DFT results

At the r2SCAN with HSE06 band edges level, Pb(Zr) in ordered PbZr₀.₇₅Ti₀.₂₅O₃ in P1, no. 1 (site 1a: 0.64 0.69 0.88) shows a zero phonon line (electron capture at charge -1) of 2.11 eV, a relaxation energy (electron capture at charge -1) of 1.03 eV, a mean phonon energy (electron capture at charge -1) of 65 meV, a lower bound on the Huang Rhys factor (electron capture at charge -1) of 15.9, a classical barrier to nonradiative capture (electron capture at charge -1) of 0.29 eV and an emission peak if radiative (electron capture at charge -1) of 1.08 eV.